With r²SCAN, we obtain for CaTi4Ir5 (space group P4/mmm, #123) a mean atoms-in-molecules (AIM) basin volume for Ca of 12.4 Å3, a mean atoms-in-molecules (AIM) basin volume for Ti of 8.7 Å3 and a mean atoms-in-molecules (AIM) basin volume for Ir of 22.1 Å3.
Calculations on YAgO (space group Cmce, #64) with r²SCAN yield a mean atoms-in-molecules (AIM) basin volume for Ag of 26.3 Å3, a mean atoms-in-molecules (AIM) basin volume for Y of 14.2 Å3 and a mean atoms-in-molecules (AIM) basin volume for O of 14.6 Å3.